Calculated properties

compound; symmetry; system; method; calculated E_gap [eV]
HfBr3; P63/mcm; -; HSE06 hybrid DFT; 0.00
cubic HfRuSn; #216; -; SCAN; 0.00
orthorhombic ScVF₇; #63; -; HSE06 hybrid DFT; 3.66
triclinic Sr₂CoTeO₆; #2; -; HSE06 hybrid DFT; 3.23
orthorhombic Rb₂AgBi; #63; -; HSE06 hybrid DFT; 1.14
orthorhombic CsPd₂F₅; #74; -; HSE06 hybrid DFT; 2.63
orthorhombic SrZn₂; #65; -; HSE06 hybrid DFT; 0.00
Ca₂AlF₈; -; (100) film, slab thickness of about 13 Å, surface indexed in the ordered cell; HISS; 0.00